CaGa4O7(100)/AlInAs2(001) [zincblende (100)] stack | r2SCAN+rVV10 | work of separation 0.953 J/m^2 | minimum atom–atom distance between film and substrate 2.07 Å | interface dipole 1.12 eV
R-3m KPrO2(10-14) on Pnma CaTiO3(001) | r2SCAN+rVV10 | work of separation 0.751 J/m^2 | minimum atom–atom distance between film and substrate 1.86 Å | interface dipole -2.08 eV